Calculations on Ba2PbSrO4 (P4/mmm) with DFT (LDA) (remark: doubtful: the cell and its end members may not have kept one structure) yield an alloy formation enthalpy from the Pm-3m parent compounds Ba3SrO4 and Pb3SrO4 of -18.05 meV atom⁻¹.